Zn2SeTe in Pmmn by DFT-r2SCAN → DOS within ~0.2 eV of EF 0.246 states/eV per atom
V-Al compound V5Al in C2/m, constrained to the Cr5Al lattice by WC → DOS within ~0.2 eV of EF 1.292 states/eV per atom
CoYBN in P4/nmm by DFT (LDA) → DOS within ~0.2 eV of EF 0.284 states/eV per atom
praseodymium indium selenide PrInSe2 in Amm2 by DFT-r2SCAN → DOS within ~0.2 eV of EF 0.781 states/eV per atom, mean Fermi velocity ⟨vF⟩ 1.267 10⁵ m/s, spin polarization near the Fermi level 77.84 %, maximum spin magnetic moment on a single atom 2.045 Bohr magnetons
W-Fe-Ni compound WFe2Ni in P4/mmm, -0.8% equibiaxial strain in (001) by DFT-r2SCAN → DOS within ~0.2 eV of EF 0.517 states/eV per atom, mean Fermi velocity ⟨vF⟩ 3.734 10⁵ m/s, spin polarization near the Fermi level -37.40 %, maximum spin magnetic moment on a single atom 1.732 Bohr magnetons, orbital magnetic moment of the most magnetic element 0.041 Bohr magnetons, strain energy Es 1.638 meV per atom
IrCu2Ga in P4/mmm by DFT-r2SCAN → DOS within ~0.2 eV of EF 0.271 states/eV per atom, mean Fermi velocity ⟨vF⟩ 6.567 10⁵ m/s
magnesium gold arsenide MgAuAs in P6_3mc by DFT-r2SCAN → DOS within ~0.2 eV of EF 0.128 states/eV per atom
strontium silver antimonide SrAg4Sb2 in R-3m, uniaxially strained by +2% along [11-20] by DFT-PBEsol → DOS within ~0.2 eV of EF 0.162 states/eV per atom, strain energy Es 0.773 meV per atom, uniaxial stress σ (positive in tension) 0.810 GPa
Au-Sn-Bi compound AuSnBi in P3m1 by WC → DOS within ~0.2 eV of EF 0.464 states/eV per atom, mean Fermi velocity ⟨vF⟩ 10.75 10⁵ m/s
Pd-Ag-Zn compound PdAg3Zn4 in P4/mmm by DFT-HSE06 → DOS within ~0.2 eV of EF 0.245 states/eV per atom
Mg2PtCu in Cmmm, on the lattice of Mg2PtPd by TM → DOS within ~0.2 eV of EF 0.336 states/eV per atom
Zr-Cu-Al compound Zr2CuAl2 in P4/mbm, constrained to the Zr2AuAl2 lattice by DFT-PBEsol → DOS within ~0.2 eV of EF 0.477 states/eV per atom
NpOSe in P4/nmm, uniaxially strained by +2.4% along [100] by DFT-r2SCAN (remark: doubtful: the cells may be in different spin or electronic states, so their differences needn't come from the stated change) → DOS within ~0.2 eV of EF 0.079 states/eV per atom, spin polarization near the Fermi level 82.79 %, maximum spin magnetic moment on a single atom 3.130 Bohr magnetons
lanthanum vanadium manganese phosphide LaVMnP2 in I-4m2 by SCAN+rVV10 (remark: doubtful) → DOS within ~0.2 eV of EF 0.525 states/eV per atom, spin polarization near the Fermi level 1.00 %, maximum spin magnetic moment on a single atom 3.022 Bohr magnetons
CrPt4NiP in P4/mmm by DFT-r2SCAN → DOS within ~0.2 eV of EF 0.792 states/eV per atom, spin polarization near the Fermi level 73.37 %, maximum spin magnetic moment on a single atom 3.140 Bohr magnetons
ruthenium niobium nitride Ru3NbN4 in Pm-3m by DFT-PBEsol → DOS within ~0.2 eV of EF 1.003 states/eV per atom, spin polarization near the Fermi level -9.59 %